DFT results

According to PBEsol, MnAl$_2$HfO$_6$ (R3, no. 146) (remark: not the ground state) has a unit cell volume (hexagonal axes) of 296.1 Å³, a number of atoms in the cell of 30 and a volume per atom of 9.871 Å³.
At the HSE06+D3 level, CdCl2 (R-3m) shows a unit cell volume (hexagonal axes, Z = 3) of 219.3 Å³.
At the r2SCAN level, Y$_2$Co$_2$Sn (C2/c, no. 15) shows a unit cell volume (Z = 4) of 405.4 Å³ and a volume per atom of 20.27 Å³.
At the PBEsol level, PtSi5C5Sn (P3m1) shows a unit cell volume of 148.1 Å³ and a number of atoms in the cell of 12.
At the LDA level, GeRuO$_4$ (Cmmm, no. 65) shows a unit cell volume (Z = 2) of 117.0 Å³.
At the r2SCAN level, Ac2O3 (P-3m1) shows a unit cell volume of 91.75 Å³ and a number of formula units Z of 1.
At the MACE-MPA-0 (machine-learned potential) level, Pt2TeSe (P4/mmm) shows a unit cell volume of 82.55 Å³ and a number of atoms in the cell of 4.
At the PW91 level, AuCdPb$_8$ (C222, no. 21) shows a unit cell volume (Z = 2) of 617.5 Å³.
At the r2SCAN level, Sr$_2$GaOsO$_6$ (P4/mmm, no. 123) shows a unit cell volume (Z = 1) of 121.1 Å³ and a volume per atom of 12.11 Å³.
At the r2SCAN level, NaO$_3$ (P2$_1$, no. 4) shows a unit cell volume of 103.8 Å³ and a number of atoms in the cell of 8.
According to r2SCAN, BaSrZr2O3N2 (P4/nmm) has a unit cell volume (Z = 2) of 287.1 Å³ and a volume per atom of 15.95 Å³.
According to PBEsol, CaY$_2$As$_2$ (P4/mbm, no. 127) has a unit cell volume (Z = 2) of 235.9 Å³.
According to r2SCAN, Li2SnO3 (C2/c) has a unit cell volume of 232.8 Å³ and a number of formula units Z of 4.
According to WC, RbAuC$_2$ (P4/mmm, no. 123) has a unit cell volume of 102.8 Å³, a number of formula units Z of 1 and a volume per atom of 25.71 Å³.
At the r2SCAN level, NiAs-type FeN (P6$_3$/mmc, no. 194) shows a unit cell volume of 34.68 Å³ and a number of formula units Z of 2.
According to r2SCAN, Zr$_2$TaNbGe$_2$ (Immm, no. 71) has a unit cell volume of 223.6 Å³ and a number of formula units Z of 2.
At the PET-OMat-S (machine-learned potential) level, WRu3Ge2 (P4/mmm) shows a unit cell volume (Z = 1) of 85.54 Å³.
According to PBE, Sc$_2$Sb (P4/nmm, no. 129) has a unit cell volume of 140.2 Å³, a number of formula units Z of 2 and a volume per atom of 23.37 Å³.
At the GFN1-xTB (tight binding) level, GaAlP2 (P3m1) shows a unit cell volume of 87.69 Å³ and a number of formula units Z of 1.
At the r²SCAN+rVV10 level, La2BeN2 (I4/mmm) shows a unit cell volume of 162.7 Å³ and a number of atoms in the cell of 10.
At the r2SCAN level, CeAgCd (P6$_3$/mmc, no. 194) shows a unit cell volume of 141.7 Å³ and a number of formula units Z of 2.
According to r²SCAN+rVV10, TiSn$_3$S$_5$Se$_3$ (P3m1, no. 156) has a unit cell volume of 281.3 Å³ and a number of atoms in the cell of 12.
At the r2SCAN level, Ni$_2$AgZn$_3$ (P4/mmm, no. 123) shows a unit cell volume (6 atoms) of 77.46 Å³.
According to r2SCAN, Ba$_2$Ge (P-62m, no. 189) has a unit cell volume (Z = 3) of 348.0 Å³ and a volume per atom of 38.67 Å³.